Computed values

## Hf$_{2}$FeSi$_{2}$ (space group Immm, no. 71)
r²SCAN results
net spin moment: 0.00 μB per atom

## TlPbBiF6 (space group P-3)
r²SCAN results
net spin moment: 0.00 μB per atom

## CaLaAlO$_{4}$ (space group I4mm, no. 107)
r²SCAN results
net spin moment: 0.00 μB per atom

## Li$_{8}$CeC (space group P4/nmm, no. 129)
r²SCAN results
net spin moment: 0.00 μB per atom

## Cs$_{3}$Au$_{3}$P$_{2}$ (space group R$\bar{3}$m, no. 166)
r²SCAN results
net spin moment: 0.00 μB per atom

## L11 NiCu(11$\bar{2}$0) surface, 4.9 Å film
PBEsol results
net spin moment: 0.18 μB per atom

## Na$_{2}$CaTeI$_{2}$ (space group I4/mmm, no. 139)
r2SCAN+rVV10 results
net spin moment: 0.00 μB per atom

## K$_{2}$TeSe$_{2}$ (space group Immm, no. 71)
r²SCAN results
net spin moment: 0.00 μB per atom